Calculated properties

Calculations on Pb2MoO5 in Cc with HSE06+D3 yield a volume of the conventional unit cell (32 atoms) of 468.8 Å³.

Calculations on ordered Mg0.5Zn0.5O in P3m1 with PET-OMat-S (machine-learned potential) yield a volume of the conventional unit cell of 147.8 Å³ and a number of atoms in the cell of 12.

Calculations on TlAuCl4 in I4_1/a with r2SCAN+rVV10 yield a volume of the conventional unit cell of 663.6 Å³, a number of atoms in the cell of 24 and a volume per atom of 27.65 Å³.

Calculations on Cd2SeTe in R-3m with SevenNet-l3i5 (machine-learned potential) yield a volume of the conventional unit cell (hexagonal axes) of 313.9 Å³, a number of formula units Z of 3 and a volume per atom of 26.16 Å³.